Computed values

Crystal; Symmetry; Functional; Remark; Result
Ti3AlRbO8; Cm; r2SCAN; -; "crystal density 4.28 g/cm^3; signed distance to the hull of all other phases (positive above) 21 meV/atom; cohesive energy E_c 6.35 eV atom⁻¹"
amorphous Si oxynitride with 17% N; -; r²SCAN+rVV10; "a learned potential made the glass; the cells have voids"; volumetric mass density 2.41 g/cm^3
Ca2NiS; Cmcm; r2SCAN; -; "crystal density 3.08 g/cm^3; signed distance to the hull of all other phases (positive above) 74 meV/atom; cohesive energy E_c 4.16 eV atom⁻¹; DOS(E_F) 0.24 per eV per atom"
NiLi2O3; C2/m; r2SCAN; -; "crystal density 4.24 g/cm^3; signed distance to the hull of all other phases (positive above) -71 meV/atom; cohesive energy E_c 4.39 eV atom⁻¹"
a-Fe57Hf13Zr10B20; -; r2SCAN; a learned potential made the glass; volumetric mass density 8.61 g/cm^3
HfSn2NbS8; C2/m; r2SCAN; -; "crystal density 4.531 g/cm^3; avg. NN distance r_NN 2.518 Å; a 12.73 Å; unit cell dimension b 7.393 Å; c-axis lattice parameter 7.185 Å; interaxial angle β in the conventional cell 123.9 deg"
Ra4BaThMo2O12; P-1; HSE06; -; "crystal density 8.18 g/cm^3; signed distance to the hull of all other phases (positive above) 18 meV/atom"
non-crystalline Hf0.56Al0.24Y0.2O1.362N0.279; -; r²SCAN+rVV10; a learned potential made the glass; volumetric mass density 7.47 g/cm^3
Ga2Al2TeSeS2; Cm; r²SCAN+D3(BJ); -; "crystal density 3.902 g/cm^3; avg. NN distance r_NN 2.395 Å; a 16.36 Å; unit cell dimension b 3.755 Å; c-axis lattice parameter 6.476 Å; interaxial angle β in the conventional cell 96.92 deg"
AlZnSbTe; R3m; r²SCAN+rVV10; -; "crystal density 4.94 g/cm^3; signed distance to the hull of all other phases (positive above) 9 meV/atom; cohesive energy E_c 3.04 eV atom⁻¹"
Si24OSe47; P1; rev-vdW-DF2; -; "crystal density 3.67 g/cm^3; signed distance to the hull of all other phases (positive above) 30 meV/atom"
amorphous Sb32As21Te47; -; r²SCAN+rVV10; a learned potential made the glass; volumetric mass density 5.81 g/cm^3
Al4CoNd2Ge2; I4/mmm; r2SCAN; -; "crystal density 5.74 g/cm^3; signed distance to the hull of all other phases (positive above) -1 meV/atom; DOS(E_F) 0.23 per eV per atom"
TaFeAs; Pnma; r2SCAN; -; crystal density 12.4 g/cm^3
InZn3HgLiS6; Pm; r2SCAN; -; "crystal density 4.82 g/cm^3; signed distance to the hull of all other phases (positive above) 39 meV/atom; cohesive energy E_c 3.07 eV atom⁻¹"
Ca2Fe5B4; Fmmm; r2SCAN; -; crystal density 5.04 g/cm^3
Ag2BaAsTe4; I222; r²SCAN+rVV10; -; crystal density 6.08 g/cm^3
non-crystalline (Al2O3)0.564(Nb2O5)0.255(HfO2)0.182; -; r²SCAN+rVV10; a learned potential made the glass; "mass per unit volume 4.389 g/cm^3; modulus of elasticity 123 GPa; average number of nearest neighbors per cation 5.07; bond length averaged over all bonds 1.893 Å; ΔE_f -3.13 eV atom⁻¹"
BeAu4Cu; P4/mmm; r2SCAN; -; "crystal density 15.94 g/cm^3; signed distance to the hull of all other phases (positive above) 8 meV/atom; cohesive energy E_c 3.64 eV atom⁻¹; DOS(E_F) 0.27 per eV per atom"
Sc6RuSb2; P-62m; r2SCAN; -; "crystal density 5.09 g/cm^3; signed distance to the hull of all other phases (positive above) 12 meV/atom; cohesive energy E_c 4.71 eV atom⁻¹; DOS(E_F) 0.79 per eV per atom"
amorphous Si6Se94; -; r²SCAN+rVV10; a learned potential made the glass; volumetric mass density 4.06 g/cm^3
GdCu8Mg3InSi3Te4Se12; Pm; r2SCAN; -; "crystal density 5.20 g/cm^3; signed distance to the hull of all other phases (positive above) 85 meV/atom; cohesive energy E_c 3.61 eV atom⁻¹"
amorphous Si67Al33 oxynitride with 39% N; -; r²SCAN+rVV10; a learned potential made the glass; volumetric mass density 2.86 g/cm^3
non-crystalline Ge42P8Te19Se31; -; r²SCAN+rVV10; a learned potential made the glass; volumetric mass density 4.84 g/cm^3
amorphous Co44Fe36P20; -; r2SCAN; a learned potential made the glass; volumetric mass density 7.63 g/cm^3
non-crystalline (SiO2)0.667(Y2O3)0.273(Al2O3)0.06; -; a learned potential; -; "density (d) 3.610 g/cm^3; number density of atoms 73.895 atoms/nm³; coordination number averaged over all cations 5.102"
PbSb2O6-type calcium metaantimonate; P-31m; r2SCAN; -; "crystal density 5.24 g/cm^3; cohesive energy E_c 4.76 eV atom⁻¹"
Sc4P3Te; R-3m; r2SCAN; -; "crystal density 4.09 g/cm^3; signed distance to the hull of all other phases (positive above) 17 meV/atom; cohesive energy E_c 5.22 eV atom⁻¹; DOS(E_F) 0.18 per eV per atom"
Ag2PtZrO5; Pnma; r2SCAN; -; "crystal density 8.09 g/cm^3; signed distance to the hull of all other phases (positive above) 67 meV/atom; cohesive energy E_c 4.92 eV atom⁻¹"
Bi10Sr11; I4/mmm; r²SCAN+rVV10; -; crystal density 6.72 g/cm^3
Cu4La3Sb4O2; I4/mmm; r2SCAN; -; crystal density 7.27 g/cm^3
non-crystalline (B2O3)0.545(SiO2)0.374(La2O3)0.081; -; r²SCAN+rVV10; a learned potential made the glass; "mass per unit volume 2.602 g/cm^3; modulus of elasticity 40.394 GPa; average number of nearest neighbors per cation 3.709; bond length averaged over all bonds 1.667 Å; ΔE_f -2.761 eV atom⁻¹"